Computed values

compound	space group	theory	result
anatase hafnium(IV) oxide	-	r2SCAN meta-GGA	volume of the unit cell (12 atoms) 168.1 Å³
Zn2TeO5	C2/c	HSE06 hybrid DFT	volume of the unit cell (Z = 4) 359.0 Å³
TaCo2	Fd-3m	PET-OMat-S (machine-learned potential)	volume of the unit cell 303.1 Å³; number of formula units Z 8
cubic MnPd2Li	Fm-3m	DFT (PBEsol)	volume of the unit cell (16 atoms) 217.6 Å³
thortveitite-type dicalcium diarsenate	-	r2SCAN meta-GGA	volume of the unit cell 316.6 Å³; number of formula units Z 2
tetragonal Sr4Mg2RuO4	I4/mmm	r2SCAN+rVV10	volume of the unit cell 372.2 Å³; number of atoms in the cell 22
In3P2Sb	C222	DFT (PBE)	volume of the unit cell 709.0 Å³; number of formula units Z 4; volume per atom 29.54 Å³
monoclinic CoAl7	C2/m	EAM (force field)	volume of the unit cell (16 atoms) 245.5 Å³; volume per atom 15.34 Å³
GaIn2P3	I-4m2	PET-OMAD-S (machine-learned potential)	volume of the unit cell 282.8 Å³; number of formula units Z 2
PtAlGe	F-43m	TPSS	volume of the unit cell (Z = 4) 211.6 Å³
marcasite FeTe2	Pnnm	DFT (PBEsol)	volume of the unit cell (Z = 2) 121.9 Å³
tetragonal MgZnGeS4	I-4	optB88-vdW	volume of the unit cell 307.8 Å³; number of formula units Z 2
monoclinic Ca4Fe3CrO10	P2_1/c	r2SCAN+U	volume of the unit cell (Z = 2) 443.2 Å³; volume per atom 12.31 Å³
Ta8Nb8InSe6S	P4mm	optB88-vdW	volume of the unit cell (24 atoms) 452.9 Å³; volume per atom 18.87 Å³
trigonal trigermanium tetranitride	P31c	r2SCAN meta-GGA	volume of the unit cell 347.1 Å³; number of atoms in the cell 28
open-framework Si (Si24)	Cmcm	SevenNet-0 (machine-learned potential)	volume of the unit cell (24 atoms) 528.3 Å³